Computed values

HSE06+D3(BJ) gives F4Ge (space group Fdd2, #43) a computed band gap of 7.89 eV.
DFT (r2SCAN) predicts that Ca12Cu6Al (space group Im-3) has a computed band gap of 0.00 eV.
WC gives ordered W0.5Mo0.5 (space group Cmm2, #35) (+2% biaxial strain in the (001) plane) a computed band gap of 0.00 eV.
DFT (r2SCAN) gives GeMgP2 (space group P-4m2, #115) a computed band gap of 0.57 eV. Measurements on GeMgP2 (sphalerite, F-43m) find a band gap of 2.0 eV.
BEEF-vdW gives scandium oxide (Sc2O) (space group P63mc, #186) (on the lattice of Sc2N) a computed band gap of 0.00 eV.
r2SCAN+D3(BJ) gives calcium aluminum sulfide (Ca2Al2S5) (space group P-3m1, #164) (on the lattice of Ca2Al2Se5) a computed band gap of 1.77 eV.
HSE06+D3 gives CrN5P2 (space group P-1, #2) a computed band gap of 3.24 eV.
hybrid DFT (HSE06) predicts that YCuSe2 (space group P-421m) has a computed band gap of 2.01 eV.